{"formula": "monolayer BiOI in contact with ZrSiS", "xc": "r2SCAN+rVV10", "rigid work of separation [J m⁻²]": 0.234, "height of the monolayer above the substrate surface [Å]": 3.512, "contact work function [eV]": 4.842, "sheet-induced vacuum level shift [eV]": -0.065}
{"formula": "monolayer phosphorene on IrO2(110)", "xc": "r2SCAN+rVV10", "remark": "the sheet didn't stay whole", "rigid work of separation [J m⁻²]": 2.292, "height of the monolayer above the substrate surface [Å]": 1.369, "contact work function [eV]": 6.000, "sheet-induced vacuum level shift [eV]": -1.622}